Compound, Symmetry, Theory, Result
rhombohedral TaWMoN3, R3, r²SCAN+D3(BJ)-ATM, unit cell volume (hexagonal axes) 185.3 Å³; number of formula units Z 3
orthorhombic IrSi2, Pnnm, optB88-vdW, cell volume V 95.51 Å³; number of formula units Z 2
trigonal MgLaPt2Al2, P-3m1, HSE06, unit cell volume 118.1 Å³; number of formula units Z 1
tetragonal FeAl2B2, P4/mbm, r2SCAN, volume of the unit cell (Z = 2) 95.10 Å³
orthorhombic ZrCoSi2, Cmcm, PBE, unit cell volume 236.0 Å³; number of formula units Z 4
zinc-blende AlAs, F-43m, vdW-DF-C09, unit cell volume 187.5 Å³; number of formula units Z 4
monoclinic AgTaWMo, Pm, LDA, unit-cell volume (Z = 1) 64.13 Å³
Pt5GaP, P4/mmm, r²SCAN+SOC, cell volume (Z = 1) 105.3 Å³
tetragonal U7Si2P, I4mm, r2SCAN, conventional cell volume (Z = 4) 816.8 Å³
rhombohedral TiCd, R-3m, PBEsol, conventional cell volume (hexagonal axes) 108.8 Å³; number of atoms in the cell 6
Y2FeSbO7, Imma, r2SCAN, volume of the conventional unit cell (44 atoms) 535.5 Å³
monoclinic Cs2HfCl4Br2, C2/m, r2SCAN, unit-cell volume (18 atoms) 595.3 Å³
hexagonal SeO3, P6322, WC, unit-cell volume 74.82 Å³; number of atoms in the cell 8
ZnHg4Se2Te3, Cm, Stillinger-Weber (force field), volume of the unit cell 602.7 Å³; number of atoms in the cell 20; volume per atom 30.14 Å³
rhombohedral Lu7ScHf6N14, R-3, r2SCAN, "unit-cell volume (hexagonal axes, Z = 3) 1032 Å³; volume per atom 12.28 Å³"
Hf3Pt2PdAl3, P-62m, optB88-vdW, volume of the unit cell 157.9 Å³; number of formula units Z 1; volume per atom 17.54 Å³
HfSnPtS6, P-31c, r²SCAN+rVV10, unit-cell volume 397.2 Å³; number of formula units Z 2
MoW3S8, Imm2, PET-OMAD-S+D3(BJ) (machine-learned potential), unit cell volume (24 atoms) 395.3 Å³
tetragonal In4P2BiSb, P-4m2, PBEsol+D3, conventional cell volume (Z = 1) 242.0 Å³; volume per atom 30.25 Å³
trigonal Ge2Si, P-3m1, r2SCAN, unit cell volume (Z = 2) 131.1 Å³; volume per atom 21.85 Å³
monoclinic Cd4P6ICl, C2, PBEsol, cell volume V (24 atoms) 545.3 Å³
orthorhombic HfCoIrSi2, Cmme, PET-OMat-S (machine-learned potential), volume of the conventional unit cell 290.7 Å³; number of atoms in the cell 20; volume per atom 14.54 Å³
cubic InAuSb, F-43m, MS2, unit-cell volume 294.0 Å³; number of atoms in the cell 12
triclinic AgHg2ScSe2S2, P1, r2SCAN, unit-cell volume 427.1 Å³; number of formula units Z 2